DFT results

epsilon-NTi₂ (space group #136) / GFN1-xTB (tight binding) / unit cell volume (6 atoms): 73.87 Å³ / volume per atom: 12.31 Å³
B7N2P4As (space group R3m) / r2SCAN+rVV10 / unit-cell volume (hexagonal axes): 433.9 Å³ / number of formula units Z: 3 / volume per atom: 10.33 Å³
Ni₃O₆S (space group #146) / r2SCAN+rVV10 (remark: not the ground state) / volume of the unit cell (hexagonal axes, Z = 3): 269.6 Å³
CN₂NbW₂ (space group #8) / PBEsol / unit cell volume (12 atoms): 123.8 Å³
CoMn₂Y (space group #13) / r²SCAN / unit cell volume: 405.8 Å³ / number of atoms in the cell: 24
delta-NNb / TPSS / unit cell volume (8 atoms): 88.48 Å³ / volume per atom: 11.06 Å³
MoSe₄Te₄W₃ (space group #6) / r2SCAN+rVV10 / unit cell volume: 293.5 Å³ / number of formula units Z: 1 / volume per atom: 24.46 Å³
S₆Sn₂Ti (space group #12) / PBE+D3(BJ) / cell volume: 381.5 Å³ / number of formula units Z: 2 / volume per atom: 21.20 Å³